| Crystal | Space group | System | Method | Remark | Result | experiment |
|---|---|---|---|---|---|---|
| Ba2InGaO5 | Imma | Ga-site Mg | r2SCAN with HSE06 band edges | further charges may be stable | (0/−1) defect level above the top of the valence band 0.35 eV; (0/−1) defect level below the bottom of the conduction band 2.56 eV | - |
| TaGa2Al | I4/mmm | - | r²SCAN | - | Al 3p PDOS per atom integrated over occupied states 1.8; normalized first moment of the occupied Al 3p projected density of states about EF -5.15 eV | - |
| Pd2Ag2Al | I4/mmm | - | r2SCAN+SOC | - | E_f -0.5 eV atom⁻¹ | - |
| RbIn2TiBr6 | P-1 | - | r2SCAN+U+rVV10 | - | magnetisation μ0M 0.034 T | - |
| NiCu7 | Fm-3m | dilute Fe dopant | r²SCAN | it replaces Cu; with a chemical potential of 0.0 eV for the replaced atom | solution energy relative to the elemental solute 0.45 eV | - |
| K3LiCd2H8 | P-3m1 | - | r²SCAN | - | cell volume per atom 16 Å^3/atom | - |
| monoclinic Tb2O3 | - | - | r²SCAN | - | electronic part of the relative permittivity (εel) 4.13; ε_ionic 17.9; refractive index n 2.03; optical anisotropy Δn 0.042; below-bandgap Fresnel reflectance 0.116; electronic polarizability 8.51 Å³ per formula unit | Tb2O3 (Ia-3): refractive index = 1.964 (at 589 nm); Tb2O3 (cubic C-type, Ia-3): electronic permittivity = 4.5 |
| MgAg3Al2 | P6_3/mmc | - | r²SCAN | - | worst-axis resistivity scaling figure of merit ρ0 × λ 11.7 ×10⁻¹⁶ Ω m² | - |
| ordered GaSb0.75As0.25 | P-43m | XPS As 3d signal, reference: arsenic, in space group 166 | r²SCAN | - | binding energy relative to the valence band maximum 40.88 eV; XPS binding energy shift -0.82 eV; initial-state CLS -0.93 eV; final-state contribution to the core-level shift 0.11 eV | - |
| γ-CaSO4 | P6_422 | - | r²SCAN | - | elastic constant C11 110 GPa; elastic constant C12 38.6 GPa; elastic constant C13 37.8 GPa; elastic constant C33 152 GPa; elastic constant C44 33.8 GPa | - |
| L12 Pt3Sn | - | - | r²SCAN | - | N(EF) with SOC 0.37 per eV per atom | - |
| Nb2Fe3Ga | P6_3/mmc | - | r²SCAN | - | mean imaginary dielectric constant ε₂ due to interband transitions at wavelengths of 800 to 2500 nm 55 | - |
| P63/mmc Ti3AlC2(0001) on F-43m LiAlSi(110) | - | - | r2SCAN+rVV10 with HSE06 band edges | this method failed a lab check: a barrier's change between two metals on one substrate | ΦBn 0.07 eV; ΦBp 0.39 eV | - |
| MgGeTeO6 | P-31c | - | r2SCAN+rVV10 | - | shear modulus G 82 GPa; Young's modulus (Y) 208 GPa | - |
| Mn2CoGe | Imm2 | at 600 K | r²SCAN | metallic, and in good metals electrons carry most of the heat; the lattice part leaves out scattering by electrons, so may be too high | a-axis lattice thermal conductivity 3.6 W m⁻¹ K⁻¹; lattice thermal conductivity along the b axis 3.5 W m⁻¹ K⁻¹; c-axis phonon thermal conductivity kph 2.8 W m⁻¹ K⁻¹ | - |
| L21 NbRu2Al | - | Nb-site Au, on 1 of 8 sublattice sites | GGA-PBEsol | - | N(E) within ~0.4 eV of EF 0.290 states/eV per atom | - |
| Li10N3Br | P-6m2 | under biaxial strain of +2% in the (0001) plane, other dimensions fixed | PBEsol+D3(BJ) | - | E_strain 3.563 meV per atom; average in-plane stress (tensile positive) 2.416 GPa | - |
| In2MnZnF6 | Fm-3m | - | OFR2 | doubtful | directionally averaged hole effective mass (harmonic mean) 1.988 m₀ | - |
| NaBaSbS3 | P2_1/c | - | r2SCAN+rVV10 | - | hydrostatic pressure coefficient of the energy gap -29.0 meV/GPa; calculated volumetric deformation potential of the energy gap 0.99 eV; calculated direct band gap deformation potential ∂Eg,dir/∂ln V 0.99 eV; incompressibility K 34.0 GPa | - |
| InAl3PSb3 | R3m | -3% uniaxial deformation along [11-20], cell otherwise fixed | HSE | - | lowest optical-branch frequency at the BZ center (negative for an imaginary mode) 41.56 1/cm | - |
| In4GaAs4Bi | R3m | - | BEEF-vdW | - | calculated energy band gap 0.0 eV | - |
| NpOCl2 | Immm | - | r2SCAN+rVV10 | - | distance to the convex hull 70 meV per atom; cohesive energy Ec 5.30 eV atom⁻¹; density 5.65 g cm⁻³; formation energy per atom including spin-orbit coupling -2.703 eV atom⁻¹ | NpOCl2 (Pbam): formation enthalpy = -245.8 kcal/mol (298 K) |
| fcc Ag | - | - | r²SCAN | - | elastic constant C11 124 GPa; elastic constant C12 92.6 GPa; elastic constant C44 44.7 GPa | C11 = 123 GPa, C12 = 92 GPa (cubic, single crystal, 298 K, adiabatic), C44 = 43.7 GPa (single crystal, 293 K, isothermal) |
| Mg3LaHf2 | P4/mmm | - | HSE | doubtful: it relaxed to a cell whose proportions differ from the given one's by over 8% | lowest optical-branch frequency at the BZ center (negative for an imaginary mode) 55.85 1/cm | - |
| Ni4Nb2O9 | Pbcn | - | r2SCAN+U and HSE06 | - | max. polar LO freq. 868 1/cm | - |
| InVF6 | P-31c | - | r2SCAN+U | - | distance to the convex hull 7 meV per atom; density 4.42 g cm⁻³ | - |
| Ag8TeF6 | R-3 | - | SevenNet-0 (machine-learned potential) | - | lowest optical-branch frequency at the BZ center (negative for an imaginary mode) 14.77 1/cm | - |
| (102)-oriented NbV3O10 surface | P-4m2 | terminated by 2 O (out of NbO3) over V (out of VO), O, VO (out of VO3) and 2 O, from the bulk band edges | r2SCAN+rVV10 | - | CBM depth below vacuum 5.9 eV | - |
| cubic Ca3PCl3 | - | - | r²SCAN | - | density 2.33 g cm⁻³; energy relative to competing phases -26 meV per atom; cohesive energy Ec 4.25 eV atom⁻¹ | - |
| CdAlAsSe | R3m | electron carriers | HSE06 with spin–orbit coupling | - | (S²σ/τ)_max at T = 300 K 1.4 ×10¹⁰ W/(m K² s); (S²σ/τ)_max at T = 600 K 3.8 ×10¹⁰ W/(m K² s); (S²σ/τ)_max at T = 900 K 7.5 ×10¹⁰ W/(m K² s) | - |
| La10Si8O3 | P6/mmm | dilute Co dopant | r²SCAN | it replaces Si; with a chemical potential of -1.13 eV for the replaced atom | solution energy relative to the elemental solute 0.42 eV | - |
| AuInTe2 | P-1 | - | r2SCAN+rVV10 | - | in-plane electron effective mass 0.20 m₀; m*_DOS (electrons) 0.26 m₀; effective density of states for electrons at T = 300 K 3.3e+18 cm^-3; ΔE to next CB 0.78 eV; valence-band hole effective mass 0.67 m₀; in-plane hole mass 0.59 m₀ | - |